First-principles data

With HSE06+BSE, we obtain for MgO16P4Si2Zn in C2/m a lowest direct exciton binding energy of 1.164 eV, an energy of the first bright exciton of 5.632 eV and a RI at 589 nm (incl. excitons) of 1.703.